Al7Pd3 [Im-3m, #229]
functional: DFT-r2SCAN
volume of the conventional unit cell: 663.6 Å³
number of atoms in the cell: 40

MnNaAs [P4/nmm, #129]
functional: DFT-r2SCAN
unit cell volume (6 atoms): 122.6 Å³
volume per atom: 20.43 Å³

CoSrO6At [P312, #149]
functional: PET-MAD-S 1.6 (machine-learned potential)
cell volume V: 126.0 Å³
number of formula units Z: 1

Nb2TaC3 [P-6m2, #187]
functional: DFT-PBE
unit-cell volume: 69.76 Å³
number of formula units Z: 1

FeLuH3 [Cmcm, #63]
functional: DFT-PBE
volume of the conventional unit cell (20 atoms): 174.4 Å³

KAlSeTe [P21]
functional: PET-OMat-S (machine-learned potential)
conventional cell volume: 534.4 Å³
number of atoms in the cell: 16

BeHg4Se5 [I-4, #82]
functional: DFT-HSE06
cell volume V: 526.6 Å³
number of atoms in the cell: 20

YRe2 [P63/mmc]
functional: DFT-r2SCAN
cell volume: 222.8 Å³
number of formula units Z: 4

HfVO4 [Cmmm]
functional: CHGNet 0.3.0 (machine-learned potential)
volume of the conventional unit cell: 137.8 Å³
number of formula units Z: 2
volume per atom: 11.48 Å³

Ru4MnHf5 [P4/mmm, #123]
functional: DFT-r2SCAN
conventional cell volume: 165.9 Å³
number of atoms in the cell: 10

CuCo2Ti2 [Immm, #71]
functional: DFT-r2SCAN
unit cell volume (Z = 2): 131.0 Å³
volume per atom: 13.10 Å³

Al4As3N [P-43m, #215]
functional: DFT-PBEsol
conventional cell volume (Z = 1): 151.0 Å³
volume per atom: 18.87 Å³

GeSc2Se2Te2 [I-4m2, #119]
functional: PET-OMat-S (machine-learned potential)
unit cell volume (Z = 2): 376.6 Å³
volume per atom: 26.90 Å³

Fe4Sc3P4 [Immm, #71]
functional: DFT-r2SCAN
unit-cell volume (22 atoms): 307.3 Å³
volume per atom: 13.97 Å³

cubic cadmium sulfide [F-43m, #216]
functional: DFT-PBEsol
volume of the unit cell (Z = 4): 198.6 Å³

MnPO4 [Cmcm]
functional: SevenNet-0 (machine-learned potential)
conventional cell volume: 272.2 Å³
number of formula units Z: 4